| compound | space group | system | method | remark | result |
|---|---|---|---|---|---|
| K4TeO5 | I4 | - | r²SCAN shifted to the HSE06 gap | - | absorption threshold for vertical transitions at α = 1 μm⁻¹ 4.26 eV; calculated absorption onset relative to the band gap 0.76 eV; absorption threshold for vertical transitions at α = 10 μm⁻¹ 4.90 eV; α at 589 nm (direct transitions only) 0.00 per μm; ideal solar conversion efficiency of a 0.5 micron thick PV cell without phonon-assisted absorption 0.0 % |
| FeSi-type CrGe | - | - | DFT (PBEsol) | - | maximum on-site magnetic moment 0.70 μB; saturation magnetic polarisation J_s 0.33 T; absolute spin polarisation at the Fermi level 28 %; lowest energy among non-FM spin configurations, referenced to FM 5 meV per magnetic atom |
| LaKSeTe | R3m | - | DFT (PBEsol) | - | calculated band gap 1.66 eV |
| BaAg2Si2 | I4/mmm | - | DFT (PBEsol) | - | softest optical mode frequency at q = 0 (negative if unstable) 73.00 cm⁻¹ |
| LiV3O8 | P2_1/m | - | GW (G0W0 from r²SCAN) | - | calculated E_g^dir 3.39 eV; quasiparticle weight at the valence band maximum 0.71; Z factor at the conduction band edge 0.71 |
| K2NiF4-type Ca2GeO4 | I4/mmm | N on O's site, site 4c at 0 0.5 0 | r²SCAN with HSE06 band edges | further charges may be stable | 0–0 transition energy for electron capture starting from charge state 0 3.06 eV; Franck–Condon relaxation energy on electron trapping by the 0 charge state 1.29 eV; mean phonon energy ħω for electron capture at q = 0 60 meV; lower-bound Huang-Rhys factor for capture of an electron by the defect with charge 0 21.3; classical nonradiative multiphonon (NMP) barrier for electron capture in charge state 0 0.61 eV; peak emission energy E_em for electron capture at charge 0 (if radiative) 1.78 eV |
| RuO2(101) (P4_2/mnm)/Pr2O2Se(0001) (P-3m1) | - | - | r²SCAN+rVV10 | - | shortest nearest-neighbour distance across the interface 1.98 Å; interface dipole 1.18 eV |
| BaAl(BO3)F2 | P-62c | - | r2SCAN meta-GGA | - | ε_inf 2.67; ionic permittivity 6.23; refr. index 1.63; birefringence Δn 0.038; below-bandgap Fresnel reflectance 0.058; electronic polarisability 8.27 Å³ per formula unit |
| VSiO(PO4)2 | P4/ncc | - | r²SCAN+U | without LO-TO splitting | highest phonon wavenumber at q = 0 (without LO–TO splitting) 1321 cm⁻¹ |
| SrPd4Pt2 | I4/mmm | - | r2SCAN meta-GGA | - | plasma frequency 4.67 eV; v_F,rms 3.66 ×10⁵ m/s; electrical resistivity times electron MFP 10.0 ×10⁻¹⁶ Ω m²; plasma frequency along the direction where it is lowest 4.27 eV; max. plasma freq. 5.39 eV; ρ_0λ along the best axis 8.84 ×10⁻¹⁶ Ω m² |
| Zn5InTe6 | R3m | - | r2SCAN meta-GGA | - | formation enthalpy -0.52 eV atom⁻¹ |
| BaCr10O15 | Cmce | - | r²SCAN+U shifted to the HSE06 gap | - | long-wavelength index of refraction 3.18; ε_inf 10.1; real part of the complex refractive index at 589 nm 1.60; long-wavelength refractive-index anisotropy 0.929; birefringence at a wavelength of 589 nm 0.916; absorption threshold for vertical transitions at α = 1 μm⁻¹ 0.94 eV |
| ReIr | P-6m2 | - | r2SCAN meta-GGA | - | plasma frequency 7.67 eV; v_F,rms 7.13 ×10⁵ m/s; electrical resistivity times electron MFP 6.07 ×10⁻¹⁶ Ω m²; plasma frequency along the direction where it is lowest 7.42 eV; max. plasma freq. 8.14 eV; ρ_0λ along the best axis 5.17 ×10⁻¹⁶ Ω m² |
| HgP2 | Cm | (11-20) surface, 10.0 Å film | MS-PBEl | - | WF 4.53 eV |
| Cd4SeTe3 | P4/mmm | - | DFT (PBEsol) | without LO-TO splitting | highest phonon wavenumber at q = 0 (without LO–TO splitting) 139 cm⁻¹ |
| TlZnPuTe3 | Cmcm | - | r²SCAN+rVV10 | - | absolute local spin moment on Pu including SOC 4.80 μB; total spin mag. moment incl. SO coupling 4.87 μB per formula unit |